Computed values

Q: What does r2SCAN+rVV10 give for Ag6AuTe4 in Cm?
A: The hull distance is 59 meV atom⁻¹, the E_coh is 3.01 eV atom⁻¹, the density of states at the Fermi energy is 0.53 per eV per atom, the band-structure Sommerfeld coefficient γ_band is 13.8 mJ/(mol K²), the ρ_calc is 8.69 g/cm³ and the ΔEf with SOC is -0.018 eV atom⁻¹.

Q: What does r2SCAN give for La2Zn4In3Al in P-4m2?
A: The hull distance is 44 meV atom⁻¹, the E_coh is 2.92 eV atom⁻¹, the density of states at the Fermi energy is 0.31 per eV per atom, the band-structure Sommerfeld coefficient γ_band is 7.3 mJ/(mol K²) and the ρ_calc is 6.84 g/cm³.

Task: estimate the r2SCAN result for monoclinic Zr₅MoN₆ in C2/m.
Answer: hull distance 65 meV atom⁻¹, E_coh 6.90 eV atom⁻¹, density of states at the Fermi energy 0.40 per eV per atom, band-structure Sommerfeld coefficient γ_band 11.3 mJ/(mol K²) and ρ_calc 7.51 g/cm³

Q: What does r2SCAN give for orthorhombic AgGa₃Al₆ in Cmc2₁?
A: The hull distance is 117 meV atom⁻¹, the E_coh is 3.18 eV atom⁻¹, the density of states at the Fermi energy is 0.34 per eV per atom, the band-structure Sommerfeld coefficient γ_band is 8.0 mJ/(mol K²) and the ρ_calc is 4.51 g/cm³.

Task: estimate the r2SCAN result for Y4PdAg3 in P4/mmm.
Answer: hull distance 11 meV atom⁻¹, E_coh 4.11 eV atom⁻¹, density of states at the Fermi energy 0.62 per eV per atom, band-structure Sommerfeld coefficient γ_band 11.60 mJ/(mol K²) and ρ_calc 7.03 g/cm³

Task: estimate the r2SCAN result for Nb14PtSn in Cmmm.
Answer: hull distance 50 meV atom⁻¹, E_coh 6.32 eV atom⁻¹, density of states at the Fermi energy 0.90 per eV per atom, band-structure Sommerfeld coefficient γ_band 34.1 mJ/(mol K²), ρ_calc 9.31 g/cm³ and ΔEf with SOC -0.134 eV atom⁻¹

Task: estimate the r2SCAN result for CuGaCrSe4 in P4122.
Answer: hull distance 84 meV atom⁻¹, E_coh 3.47 eV atom⁻¹, density of states at the Fermi energy 0.54 per eV per atom, band-structure Sommerfeld coefficient γ_band 8.89 mJ/(mol K²) and ρ_calc 5.79 g/cm³

Task: estimate the r2SCAN result for orthorhombic ScGe (scandium monogermanide) in Cmcm.
Answer: hull distance 0.0 meV atom⁻¹, E_coh 4.85 eV atom⁻¹, density of states at the Fermi energy 0.47 per eV per atom, band-structure Sommerfeld coefficient γ_band 2.22 mJ/(mol K²) and ρ_calc 5.12 g/cm³

Q: What does r2SCAN give for Y5Al in C2/m?
A: The hull distance is 51 meV atom⁻¹, the E_coh is 4.15 eV atom⁻¹, the density of states at the Fermi energy is 0.96 per eV per atom, the band-structure Sommerfeld coefficient γ_band is 13.62 mJ/(mol K²) and the ρ_calc is 4.30 g/cm³.

Q: What does r2SCAN give for ScHf3Zr3 in P63/m?
A: The hull distance is 12 meV atom⁻¹, the E_coh is 5.75 eV atom⁻¹, the density of states at the Fermi energy is 0.62 per eV per atom, the band-structure Sommerfeld coefficient γ_band is 10.29 mJ/(mol K²), the ρ_calc is 8.79 g/cm³ and the ΔEf with SOC is -0.011 eV atom⁻¹.

Task: estimate the r2SCAN+rVV10 result for Ag2CdSnSe4 in Pm.
Answer: hull distance 65 meV atom⁻¹, E_coh 3.07 eV atom⁻¹, density of states at the Fermi energy 0.05 per eV per atom, band-structure Sommerfeld coefficient γ_band 0.88 mJ/(mol K²), ρ_calc 5.72 g/cm³ and ΔEf with SOC -0.328 eV atom⁻¹
Measurements on Ag2CdSnSe4 (orthorhombic, Cmc21) find a density of 5.821 g/cm³ (calculated from X-ray cell) and a formation enthalpy of -300.8 kJ/mol (298 K, EMF).

Task: estimate the r2SCAN result for Y2Ir6B in Fm-3m.
Answer: hull distance 0.0 meV atom⁻¹, E_coh 7.06 eV atom⁻¹, density of states at the Fermi energy 0.40 per eV per atom, band-structure Sommerfeld coefficient γ_band 8.55 mJ/(mol K²), ρ_calc 16.15 g/cm³ and ΔEf with SOC -0.679 eV atom⁻¹

Task: estimate the r2SCAN result for orthorhombic ScTi₅Pd₆ in Immm.
Answer: hull distance 46 meV atom⁻¹, E_coh 4.91 eV atom⁻¹, density of states at the Fermi energy 0.85 per eV per atom, band-structure Sommerfeld coefficient γ_band 24.1 mJ/(mol K²) and ρ_calc 8.05 g/cm³

Q: What does r2SCAN+rVV10 give for monoclinic RbCeBeSe₄ in P2₁/m?
A: The hull distance is 59 meV atom⁻¹, the E_coh is 4.22 eV atom⁻¹, the density of states at the Fermi energy is 0.32 per eV per atom, the band-structure Sommerfeld coefficient γ_band is 5.25 mJ/(mol K²) and the ρ_calc is 4.91 g/cm³.

Q: What does r2SCAN give for monoclinic La₃Pt₄Al₇ in C2/m?
A: The hull distance is 50 meV atom⁻¹, the E_coh is 5.28 eV atom⁻¹, the density of states at the Fermi energy is 0.48 per eV per atom, the band-structure Sommerfeld coefficient γ_band is 16.0 mJ/(mol K²), the ρ_calc is 8.36 g/cm³ and the ΔEf with SOC is -1.008 eV atom⁻¹.

Task: estimate the r2SCAN result for orthorhombic Mn₂Ni₂GeSi in Pmc2₁.
Answer: hull distance 10 meV atom⁻¹, E_coh 4.47 eV atom⁻¹, density of states at the Fermi energy 0.33 per eV per atom, band-structure Sommerfeld coefficient γ_band 4.68 mJ/(mol K²) and ρ_calc 7.23 g/cm³

Q: What does r2SCAN give for tetragonal SrCaRh₂Ge₂ in P4mm?
A: The hull distance is 26 meV atom⁻¹, the E_coh is 4.53 eV atom⁻¹, the density of states at the Fermi energy is 0.62 per eV per atom, the band-structure Sommerfeld coefficient γ_band is 8.76 mJ/(mol K²) and the ρ_calc is 6.07 g/cm³.

Task: estimate the r2SCAN result for Mg2Ag3Ga4 in C2/m.
Answer: hull distance 68 meV atom⁻¹, E_coh 2.64 eV atom⁻¹, density of states at the Fermi energy 0.27 per eV per atom, band-structure Sommerfeld coefficient γ_band 5.76 mJ/(mol K²) and ρ_calc 6.89 g/cm³

Q: What does r2SCAN give for tetragonal La₂MgHf in P4/mmm?
A: The hull distance is 170 meV atom⁻¹, the E_coh is 3.88 eV atom⁻¹, the density of states at the Fermi energy is 0.98 per eV per atom, the band-structure Sommerfeld coefficient γ_band is 9.24 mJ/(mol K²), the ρ_calc is 6.71 g/cm³ and the ΔEf with SOC is 0.100 eV atom⁻¹.

Q: What does r2SCAN give for LaPtGa2 in Cmcm?
A: The hull distance is 45 meV atom⁻¹, the E_coh is 4.79 eV atom⁻¹, the density of states at the Fermi energy is 0.68 per eV per atom, the band-structure Sommerfeld coefficient γ_band is 6.36 mJ/(mol K²), the ρ_calc is 9.39 g/cm³ and the ΔEf with SOC is -0.962 eV atom⁻¹.

Task: estimate the r2SCAN result for tetragonal Sc₁₂NiIn₃ in P4/mmm.
Answer: hull distance 85 meV atom⁻¹, E_coh 4.03 eV atom⁻¹, density of states at the Fermi energy 0.82 per eV per atom, band-structure Sommerfeld coefficient γ_band 31.0 mJ/(mol K²) and ρ_calc 4.40 g/cm³

Q: What does r2SCAN give for PaNiRh2 in P4/mmm?
A: The hull distance is 0.0 meV atom⁻¹, the E_coh is 6.29 eV atom⁻¹, the density of states at the Fermi energy is 0.70 per eV per atom, the band-structure Sommerfeld coefficient γ_band is 6.64 mJ/(mol K²), the ρ_calc is 13.17 g/cm³ and the ΔEf with SOC is -0.840 eV atom⁻¹.

Q: What does r2SCAN give for Y3Co4Ga2 in C2/m?
A: The hull distance is 94 meV atom⁻¹, the E_coh is 4.41 eV atom⁻¹, the density of states at the Fermi energy is 0.54 per eV per atom, the band-structure Sommerfeld coefficient γ_band is 11.43 mJ/(mol K²) and the ρ_calc is 6.48 g/cm³.

Task: estimate the r2SCAN result for hexagonal WRu₃ in P6₃/mmc.
Answer: hull distance 0.0 meV atom⁻¹, E_coh 6.77 eV atom⁻¹, density of states at the Fermi energy 1.00 per eV per atom, band-structure Sommerfeld coefficient γ_band 9.40 mJ/(mol K²), ρ_calc 14.4 g/cm³ and ΔEf with SOC -0.046 eV atom⁻¹